Computed values

Ti3Co4Al (P4/mmm) by PBEsol+DMFT -> Sommerfeld coefficient 38.152 mJ/(mol K²)